formula; symmetry; theory; result
ErUC2; R-3m; r2SCAN meta-GGA; unit cell volume (hexagonal axes, Z = 3) 189.0 Å³
LiMnBiO; Pmma; DFT (PBEsol); unit cell volume (Z = 2) 134.6 Å³
LiCaMgSbTe; P3m1; r2SCAN meta-GGA; "unit cell volume 138.5 Å³; number of atoms in the cell 5"
TaW2Nb; F-43m; PET-OMat-S (machine-learned potential); "unit cell volume (16 atoms) 273.0 Å³; volume per atom 17.07 Å³"
Ca6TaO8; Fm-3m; r2SCAN meta-GGA; "unit cell volume (Z = 4) 852.6 Å³; volume per atom 14.21 Å³"
NaCrSe2; R-3m; DFT-LDA; "unit cell volume (hexagonal axes) 232.3 Å³; number of formula units Z 3; volume per atom 19.36 Å³"
Th3Se3H3IBr2; Cm; r²SCAN+rVV10; "unit cell volume (24 atoms) 600.1 Å³; volume per atom 25.01 Å³"
RuPS; P21/c; r2SCAN meta-GGA; "unit cell volume 180.4 Å³; number of atoms in the cell 12"
Mg2Hg2Te3Se; Pm; r2SCAN meta-GGA; "unit cell volume (8 atoms) 261.2 Å³; volume per atom 32.65 Å³"
CaBaH4; P-6m2; DFT-LDA; "unit cell volume 80.58 Å³; number of atoms in the cell 6"
Sc4Ga2O; Fd-3m; r2SCAN meta-GGA; unit cell volume (Z = 16) 1934 Å³
PbSnO3; P4mm; DFT-LDA; "unit cell volume (5 atoms) 66.06 Å³; volume per atom 13.21 Å³"
ThOHCl; R-3m; MACE-MPA-0+D3(BJ) (machine-learned potential); unit cell volume (hexagonal axes, Z = 6) 384.2 Å³
HfRhAl; P-62m; r2SCAN meta-GGA; unit cell volume (Z = 3) 151.2 Å³
In3AlSb4; Fmm2; PBEsol+D3; unit cell volume (32 atoms) 1055 Å³
Hf3Si3N8; P-6; SevenNet-l3i5 (machine-learned potential); "unit cell volume 193.0 Å³; number of atoms in the cell 14"
BaZnMoF7; P21/c; r²SCAN+U; "unit cell volume 555.6 Å³; number of formula units Z 4; volume per atom 13.89 Å³"
Al3NP2; P3m1; DFT (PBEsol); "unit cell volume 101.0 Å³; number of atoms in the cell 6"
PtTe2; P-3m1; r²SCAN+rVV10; "unit cell volume 75.21 Å³; number of formula units Z 1"
CsRbSnCl6; F-43m; DFT (PBE); "unit cell volume (Z = 4) 1184 Å³; volume per atom 32.88 Å³"
BaAgCl6; C2/m; DFT (PBEsol); unit cell volume (16 atoms) 401.6 Å³
Hf7SiO16; P1; HSE06 hybrid DFT; unit cell volume (48 atoms) 539.5 Å³
L12 ScRh3; -; r2SCAN meta-GGA; "unit cell volume 59.20 Å³; number of formula units Z 1"
Pb2ZnO2Br2; C2/m; rVV10; unit cell volume (14 atoms) 312.6 Å³